DFT results

When CaAgZn2 [Cmcm] is calculated with r²SCAN, the C_abs/V of a small sphere in water (400–700 nm) is 22 μm²/μm³ and the C_abs/V of a small sphere in water (700–1350 nm) is 3.5 μm²/μm³.